DFT results

| formula | symmetry | system | functional | remark | result | measured |
|---|---|---|---|---|---|---|
| antifluorite sodium sulfide | Fm3̄m | hole carriers | HSE06 + spin-orbit coupling | - | peak τ-scaled power factor σS²/τ at 300 K 31 ×10¹⁰ W/(m K² s); peak τ-scaled power factor σS²/τ at 600 K 63 ×10¹⁰ W/(m K² s); peak τ-scaled power factor σS²/τ at 900 K 78 ×10¹⁰ W/(m K² s) | - |
| 2H-vanadium disulfide | - | - | LDA | doubtful | frequency of the lowest Γ-point optical mode (negative values denote imaginary frequencies) 26.37 cm⁻¹ | - |
| Ti4SnSiN2 | P-6m2 | neutral Si-on-Sn antisite, 32-atom cell | r2SCAN+SOC | - | electronic DOS in a window of about ±0.4 eV centered on the Fermi energy 0.534 states/eV per atom | - |
| Ta₃Nb₄ intermetallic | I4/mmm | -1.6% equibiaxial strain in (001) | PBEsol | - | frequency of the lowest Γ-point optical mode (negative values denote imaginary frequencies) 41.19 cm⁻¹ | - |
| lead niobium fluoride PbNbF₇ | P2₁/m | - | r2SCAN shifted to the HSE06 gap | - | refractive index n along [010] at λ = 589 nm 1.75; a-axis refractive index at 589 nm 1.75; index of refraction at 589 nm for light polarized perpendicular to the ab-plane 1.76 | - |
| Hg₂STe | P3m1 | - | PBEsol | - | frequency of the lowest Γ-point optical mode (negative values denote imaginary frequencies) 13.00 cm⁻¹ | - |
| NaCdInBr4 | P21/m | - | r2SCAN+rVV10 | - | Vzz at the Na nucleus -0.52 ×10²¹ V/m²; quadrupole asymmetry parameter for sodium 0.33; abs(CQ) for Na 1.31 MHz; max. NQR freq. (Na) 0.669 MHz; Vzz at the Cd nucleus -3.45 ×10²¹ V/m²; quadrupole asymmetry parameter for cadmium 0.99 | - |
| Co₂Si(101)/LaScO₃(100) | - | - | r2SCAN+rVV10 | - | shortest film–substrate distance 1.74 angstrom; dipole-induced potential shift at the interface 1.65 eV | - |
| CuInSe₂(101) covered by SiB₃(010) | - | - | r2SCAN+rVV10 with HSE06 band edges | - | valence band step from CuInSe₂ to SiB₃ -0.900 eV; conduction band step from CuInSe₂ to SiB₃ 0.548 eV | - |
| strontium copper zirconium selenide Sr₂Cu₂ZrSe₅ | C2/m | under uniaxial strain of +1.5% in the [010] direction | GW (G₀W₀@r2SCAN) | - | calculated Eg (direct) 0.784 eV | - |
| beta-Mn₃Al₉Si | - | calculated at 300 K | r2SCAN | - | third- to second-order force ratio F3/F2 in percent at classical thermal displacements 15; 4ph percentage of the scattering rate of heat-carrying modes 6; Wigner coherence term as a percentage of total κL 6 | - |
| strontium rhodium antimonide Sr₂RhSb₂ | C2/m | - | r2SCAN+rVV10 | - | absorption cross section per unit volume of a small sphere in water from 400 to 700 nm 20 μm²/μm³; absorption cross section per unit volume of a small sphere in water from 700 to 1350 nm 11 μm²/μm³ | - |
| gadolinium gold oxide GdAu₃O₆ | Pmmn | - | HSE06 | - | volume per atom 14.5 Å^3/atom | - |
| barium chromium sulfide Ba₃Cr₂S₆ | R3̄c | calculated at 300 K | r2SCAN | - | lattice thermal conductivity along the a axis within a single 100 nm grain 1.2 W m⁻¹ K⁻¹; lattice thermal conductivity κL of an individual 100 nm crystallite along the b axis 1.2 W m⁻¹ K⁻¹; lattice thermal conductivity along the c axis within a single 100 nm grain 2.5 W m⁻¹ K⁻¹ | - |
| wurtzite beryllium sulfide | - | - | r2SCAN | - | formation energy -1.21 eV per atom | BeS (F-43m): formation enthalpy -234 kJ/mol (298 K) |
| RbK₃Cd₂Pb₂ intermetallic | Pm | - | r2SCAN shifted to the HSE06 gap | - | n(0) 3.70; optical dielectric constant 13.7; real part of the complex refractive index at 589 nm 3.05; Δn(λ → ∞) 0.910; Δn(589 nm) 1.351; photon energy at which the direct absorption coefficient reaches 1 μm⁻¹ 0.54 eV | - |
| thulium nickel arsenide TmNi₄As₂ | P4₂/mnm | (211) surface | RPBE | - | nitrogen adsorption energy calculated with the RPBE functional 0.13 eV | - |
| NaSbTe₂ | P4mm | - | PET-OMat-S (machine-learned potential) | - | formation energy -0.41 eV per atom | - |
| BaAuIn2Ga | I4mm | - | r2SCAN | - | unscreened intraband plasma energy 5.30 eV; lowest bare plasma energy over all polarisations 4.87 eV; lowest-energy plasmon 11.07 eV; plasmonic quality factor −ε1/ε2 at 633 nm 0.33; solar absorptance of an opaque sample 39 %; daylight transmission at 10 nm thickness 26 % | - |
| Ra₂AsBr | R3̄m | - | r2SCAN+rVV10 | - | m*_DOS (electrons) 1.1 mₑ; Nc at 300 K 3e+19 cm⁻³; gap to the next-higher conduction band 1.57 eV; effective mass (holes) 5.5 mₑ; valence-band density-of-states effective mass 11 mₑ; effective density of states in the valence band at 300 K 9.4e+20 cm⁻³ | - |
| Rb2NaGaSb2 | Ibam | - | r2SCAN+rVV10 | - | formation energy -0.57 eV per atom | - |
| Ba₅Ag₆ intermetallic | Cmmm | - | r2SCAN | - | formation energy -0.26 eV per atom | - |
| strontium zinc fluoride SrZn₂F₆ | P3̄1m | +2% strain along the [11̄00] axis, no transverse cell relaxation | PBEsol | without LO-TO splitting | highest Γ-point phonon frequency 428 cm⁻¹ | - |
| P63/mcm Hf5Ge3(10-10) on P4/nmm WO3(001) | - | - | r2SCAN+rVV10 | - | shortest film–substrate distance 1.99 angstrom; dipole-induced potential shift at the interface -2.06 eV | - |
| T-La2CuO4 | I4/mmm | (001) surface, ending in O over La | r2SCAN | - | sphere-integrated magnetisation of the outermost copper atoms 0.49 μ_B | - |
| lithium bismuth titanium oxide LiBiTi₂O₆ | R3 | - | r2SCAN | - | energy above the convex hull 59 meV atom⁻¹; E_coh 5.67 eV per atom; density ρ 5.91 g/cm3; ΔHf (incl. SOC) -2.591 eV per atom | - |
| Sc6GeSe2S3 | C2/m | neutral Se vacancy, 36-atom cell, from the pure elements | OFR2 | doubtful: it includes the strain energy of another functional's geometry | formation energy E_f 3.94 eV | - |
| barium vanadium nitride BaVN₃ | Cmcm | pressure: 16 GPa | HSE06 | - | frequency of the lowest Γ-point optical mode (negative values denote imaginary frequencies) -430.4 cm⁻¹ | - |
| cesium rubidium strontium antimonide Cs₃RbSr₄Sb₄ | I4mm | - | HSE06 | - | density ρ 3.819 g/cm3; average nearest-neighbour interatomic distance 3.492 angstrom; lattice constant a 8.080 angstrom; length of lattice vector c 17.60 angstrom; mean nearest-neighbour distance of Rb 3.792 angstrom; mean nearest-neighbour distance of Cs 3.833 angstrom | - |
| La₄Zn₄AsP₃ | Imm2 | - | r2SCAN | - | formation energy -1.00 eV per atom | - |
| cobalt aluminum indium germanide Co₄AlIn₂Ge | Pmmm | +1.5% equibiaxial strain in (001) | r2SCAN+rVV10 | - | volume per atom 13.5 Å^3/atom | - |
| CaAuIn₂ intermetallic | Cmcm | - | r2SCAN | - | elastic modulus c44 41.4 GPa; elastic modulus c55 52.3 GPa; elastic modulus c66 26.0 GPa | - |